We ran r2SCAN on Hf4MgN2S (P-6m2) and found that its unit cell volume (8 atoms) is 125.3 Å³.
We ran PBE+D3(BJ) on wurtzite InP (P63mc) and found that its unit cell volume is 102.3 Å³, its number of atoms in the cell is 4 and its volume per atom is 25.57 Å³.